## Bi₂Te₂Se [P2₁/m]
r2SCAN+rVV10 results
electron mass (at 2° from a): 0.063 m_e
electron mass (along b): 0.89 m_e
electron mass (at 2° from the normal to the ab plane): 2.3 m_e

## La₃Si₂O₈Cl [C2/c]
DFT-r2SCAN results
electron mass (along b): 24 m_e